Calculated properties

crystal, space group, functional, result
Li3SeF, Pm-3m, HSE06 hybrid DFT, total spin moment 0.00 μB per formula unit
GaTi2, P63/mmc, r²SCAN+D3, magnetic moment 0.73 μB per formula unit
EuP4Ru4Sr, P4/mmm, r2SCAN meta-GGA, total spin moment 6.85 μB/formula unit
O6Ti2V, P42/mnm, r²SCAN+U, magnetic moment 0.00 μB/formula unit